First-principles data

tetragonal Be2Ir (I4/mmm, No. 139); PBEsol; ρ(300 K) 10.7 uOhm cm
rhombohedral antimony trisulfide (Sb2S3) (R-3m, No. 166), free-standing 2D crystal, 2-layer-thick film; PBE+D3(BJ); cleavage energy 0.36 J m⁻²
Ti2RuCu (P4mm); PET-OMat-S (machine-learned potential); lowest q = 0 optical phonon frequency ν_opt (minus sign if imaginary) 141.3 1/cm
tetragonal Al2AgLiS4 (I-4, No. 82); HSE06; calculated direct band gap 4.15 eV
β-magnesium hydride (Pa-3, No. 205), temperature: 300; r2SCAN; κ_L along the highest-κ direction at 300 K (r2SCAN, BTE) 11.72 W/(m K); κ_L (avg., isotopically pure, 300 K, r2SCAN-BTE) 12.69 W/(m K); proportion of heat-carrying phonon scattering due to four-phonon interactions in an r2SCAN BTE calculation at 300 K 3 %; thermal-conductivity-weighted median phonon mean free path at 300 K from r2SCAN BTE calculations 18.8 nm; lattice contribution to the thermal conductivity along a at 300 K (Boltzmann transport, r2SCAN functional) 11.72 W/(m K); κ_ph(300 K) parallel to b from the Peierls–Boltzmann equation at the r²SCAN level 11.72 W/(m K)
trigonal K2Sb2Al2O7 (P-3m1, No. 164), under +3.6% shear between [1-100] and [0001]; r2SCAN+D3(BJ)-ATM; E_strained − E_unstrained 0.926 meV atom⁻¹; shear stress σ_s 0.492 GPa
monoclinic Fe2Cu2Sr4O9 (C2/m, No. 12); r2SCAN+rVV10; largest atomic magnetic moment 3.38 μ_B; volume magnetization μ_0M 0.00 T; energy advantage of parallel spin alignment over the best alternative arrangement -320 meV per magnetic atom
tetragonal TiSiC2 (P-4m2, No. 115), -3% (110) biaxial strain; revPBE; calculated energy band gap 0.23 eV
tetragonal Gd3O4Br (P4/mmm, No. 123); r2SCAN+rVV10; ΔE_f -3.46 eV per atom
orthorhombic ZrRb2Se3 (Cmcm, No. 63); r2SCAN+rVV10; density ρ 4.07 g/cm3; E_coh per atom 4.21 eV per atom
hexagonal YRbI3 (P6_3/m, No. 176); r2SCAN+rVV10; density of states at the Fermi level 0.442 per eV per atom
CsNiTlAs2 (Cmcm); HSE06; calculated energy band gap 1.09 eV
3R-molybdenum disulfide, free-standing 2D crystal, 2-layer-thick film; LDA; cleavage energy 0.33 J m⁻²
YSi (Cmcm); a learned potential, quasi-harmonic to first order, on a structure that the potential relaxed and DFT didn't; average linear thermal expansion coefficient at 300 K (machine-learning potential) 9.0 ppm/°C; average coefficient of linear thermal expansion between 300 and 1000 K from a machine-learned interatomic potential 9.7 ppm/°C; Grüneisen parameter γ at 300 K (MLIP) 1.48; thermal pressure coefficient αK_T at 300 K (MLIP) 2.61 MPa/K; linear thermal expansion coefficient along the a axis at 300 K from a machine-learning potential 6.2 ppm/°C; α_b (300 K, MLIP) 9.9 ppm/°C
tetradymite-type Sb2Te2S; r2SCAN; static relative permittivity 106.3
zinc oxide (ZnO), at 2.5 gigapascals; PBE; hole effective mass m_h* harmonically averaged over directions 0.484 m_e; vs measured: ZnO (wurtzite, P63mc) at ambient pressure: hole mass 0.59 m_e (single value)
trigonal Zn3HgCd2Se6 (P3m1, No. 156); PBE+D3(BJ) (remark: doubtful: the gap is so narrow that the bands may be inverted); hole effective mass m_h* harmonically averaged over directions 0.142 m_e
orthorhombic divanadium nitride (V2N) (Pnnm, No. 58); r2SCAN; mean atomic volume 10.3 Å3/atom
triclinic MoLiO2 (P-1, No. 2); HSEsol; net spin moment 0.00 μB/atom
hexagonal Mo3TaN4 (P-6m2, No. 187); MACE-MPA-0 (machine-learned potential); lowest q = 0 optical phonon frequency ν_opt (minus sign if imaginary) 92.95 1/cm
cubic WFe (Pm-3m, No. 221); SCAN; net spin moment 0.96 μB/atom
monoclinic CaSO4·2H2O (C2/c, No. 15); r2SCAN+D3; net spin moment 0.00 μB/atom
cubic potassium hexafluoronickelate(IV) (K2NiF6) (Fm-3m, No. 225), start: r²SCAN; G₀W₀@r2SCAN; minimum over k of E_c(k) − E_v(k) in r2SCAN-based G0W0 5.88 eV; r2SCAN-based G0W0 direct–fundamental gap difference 0.02 eV
triclinic ZnCu2B2S5 (P1, No. 1); r2SCAN; ΔE_f -0.52 eV per atom